compound & space group & observed & functional & remark & result \\
\hline
LiCm₂RuO₆ & P2₁/c & - & r2SCAN & - & formation energy relative to the convex hull 0.0 meV atom⁻¹; cohesive energy per atom 5.84 eV atom⁻¹; D_calc 9.81 g/cm^3; total magnetic moment 11 μB per formula unit; formation enthalpy with spin-orbit coupling -2.581 eV atom⁻¹ \\
potassium indium selenide (K₃In₅Se₈) & P422 & - & r2SCAN+rVV10 & - & formation energy relative to the convex hull 26 meV atom⁻¹; cohesive energy per atom 3.32 eV atom⁻¹; D_calc 4.96 g/cm^3 \\
V(OH)3 & P-1 & - & r2SCAN+U & - & formation energy relative to the convex hull 0.0 meV atom⁻¹; D_calc 3.11 g/cm^3 \\
barium gadolinium tungsten oxide (Ba₆Gd₂W₃O₁₈) & R3̄m & - & r2SCAN & - & formation energy relative to the convex hull 0.0 meV atom⁻¹; cohesive energy per atom 6.38 eV atom⁻¹; D_calc 7.52 g/cm^3; formation enthalpy with spin-orbit coupling -3.091 eV atom⁻¹ \\
NbON & P2₁/m & - & r2SCAN & - & formation energy relative to the convex hull 68 meV atom⁻¹; cohesive energy per atom 6.61 eV atom⁻¹; D_calc 6.30 g/cm^3 \\
magnesium scandium indium sulfide (MgScInS₄) & Imma & - & r2SCAN & - & formation energy relative to the convex hull 9 meV atom⁻¹; cohesive energy per atom 4.40 eV atom⁻¹; D_calc 3.39 g/cm^3 \\
magnesium manganese uranium oxide (MgMnUO₆) & P4₂nm & - & r2SCAN+U & - & formation energy relative to the convex hull 45 meV atom⁻¹; D_calc 6.68 g/cm^3 \\
RbAu & Pm-3m & density = 6.78 g/cm³ (CsCl type) & r2SCAN & - & formation energy relative to the convex hull 24 meV atom⁻¹; cohesive energy per atom 2.39 eV atom⁻¹; D_calc 6.81 g/cm^3; formation enthalpy with spin-orbit coupling -0.241 eV atom⁻¹ \\
K₂Ti(IO₃)₆ & R3̄ & density = 4.69 g/cm³ (calculated from X-ray cell, X-ray diffraction) & r2SCAN & - & formation energy relative to the convex hull 0.0 meV atom⁻¹; cohesive energy per atom 3.31 eV atom⁻¹; D_calc 4.66 g/cm^3; formation enthalpy with spin-orbit coupling -0.890 eV atom⁻¹ \\
intermetallic Y₅ScAl₃ & P6̄2m & - & r2SCAN & - & formation energy relative to the convex hull 22 meV atom⁻¹; cohesive energy per atom 4.25 eV atom⁻¹; D_calc 4.08 g/cm^3 \\
Na6Sn2S7 & C2/c & - & r2SCAN & - & formation energy relative to the convex hull 17 meV atom⁻¹; cohesive energy per atom 3.33 eV atom⁻¹; D_calc 2.69 g/cm^3; formation enthalpy with spin-orbit coupling -1.085 eV atom⁻¹ \\
Li₆PoO₆ & R3̄m & - & r2SCAN & - & formation energy relative to the convex hull 0.0 meV atom⁻¹; cohesive energy per atom 3.99 eV atom⁻¹; D_calc 3.98 g/cm^3; formation enthalpy with spin-orbit coupling -1.729 eV atom⁻¹ \\
Ag2FeF5 & Immm & - & r2SCAN+U & - & formation energy relative to the convex hull 0.0 meV atom⁻¹; D_calc 5.53 g/cm^3 \\
CaAl2Se4 & I422 & - & r2SCAN+rVV10 & - & formation energy relative to the convex hull 29 meV atom⁻¹; cohesive energy per atom 4.30 eV atom⁻¹; D_calc 3.91 g/cm^3 \\
copper nickel fluoride (CuNiF₅) & Immm & - & r2SCAN+U & - & formation energy relative to the convex hull 78 meV atom⁻¹; D_calc 4.31 g/cm^3 \\
NiSbBO₅ & C2/c & - & r2SCAN+U & - & formation energy relative to the convex hull 137 meV atom⁻¹; D_calc 5.65 g/cm^3; formation enthalpy with spin-orbit coupling -1.757 eV atom⁻¹ \\
LaYNBr₃ & C2/m & - & r2SCAN+rVV10 & - & formation energy relative to the convex hull 42 meV atom⁻¹; cohesive energy per atom 5.14 eV atom⁻¹; D_calc 4.85 g/cm^3 \\
C23H32N4 & P1 & - & r2SCAN+rVV10 & - & formation energy relative to the convex hull 154 meV atom⁻¹; cohesive energy per atom 4.65 eV atom⁻¹; D_calc 1.23 g/cm^3 \\
sodium iron gallium hydride (NaFeGaH₆) & P312 & - & r2SCAN & - & formation energy relative to the convex hull 49 meV atom⁻¹; cohesive energy per atom 2.58 eV atom⁻¹; D_calc 3.17 g/cm^3 \\
NiMoO₄·H₂O & C2/c & - & r2SCAN+U & - & formation energy relative to the convex hull 7 meV atom⁻¹; D_calc 3.79 g/cm^3 \\
DyBiBr6 & C2 & - & r2SCAN+rVV10 & 4f levels left out & formation energy relative to the convex hull 1 meV atom⁻¹; D_calc 5.08 g/cm^3; formation enthalpy with spin-orbit coupling -1.429 eV atom⁻¹ \\
Rb4SbBr & C2/c & - & r2SCAN+rVV10 & - & formation energy relative to the convex hull 66 meV atom⁻¹; cohesive energy per atom 2.21 eV atom⁻¹; D_calc 2.84 g/cm^3; formation enthalpy with spin-orbit coupling -0.940 eV atom⁻¹ \\
manganese scandium hafnium sulfide (MnSc₂HfS₆) & R3 & - & r2SCAN & - & formation energy relative to the convex hull 57 meV atom⁻¹; cohesive energy per atom 5.35 eV atom⁻¹; D_calc 4.11 g/cm^3; formation enthalpy with spin-orbit coupling -1.816 eV atom⁻¹ \\
C₆H₁₂Cl₂HgN₄O₃ & P1̄ & - & r2SCAN+rVV10 & - & formation energy relative to the convex hull 158 meV atom⁻¹; cohesive energy per atom 4.23 eV atom⁻¹; D_calc 2.65 g/cm^3; formation enthalpy with spin-orbit coupling -0.468 eV atom⁻¹ \\